Computed values

Ba3La3YSe8 [R-3m] by r²SCAN+rVV10 => dNN(Y–Se) 2.91 angstrom, dNN(La–Se) 3.03 angstrom, dNN(Ba–Se) 3.23 angstrom
monoclinic Br₅KLiSc [C2/c] by r²SCAN+rVV10 => dNN(Li–Br) 2.46 angstrom, dNN(Sc–Br) 2.63 angstrom, dNN(K–Br) 3.19 angstrom
triclinic C₁₄H₁₄ClN [P1̄] by r²SCAN+rVV10 => dNN(C–H) 1.08 angstrom, dNN(C–N) 1.32 angstrom, nearest-neighbour C–C distance 1.37 angstrom, dNN(C–Cl) 1.74 angstrom
weberite-type Ag₂CoF₇Ga by r²SCAN+U => dNN(Ga–F) 1.88 angstrom, dNN(Co–F) 2.01 angstrom, dNN(Ag–F) 2.37 angstrom
α-SeSn [Pnma] by r²SCAN+rVV10 => dNN(Sn–Se) 2.76 angstrom
Sr2Cu5Zn4 [Fmmm] by r2SCAN => dNN(Cu–Zn) 2.47 angstrom, dNN(Sr–Zn) 3.14 angstrom
tetragonal Al₃Au₂Ga [P4̄m2] by r2SCAN => dNN(Au–Al) 2.59 angstrom, dNN(Au–Ga) 2.62 angstrom
hexagonal Al₃Ca₂Pt [P6₃/mmc] by r2SCAN => dNN(Pt–Al) 2.69 angstrom, dNN(Ca–Al) 3.15 angstrom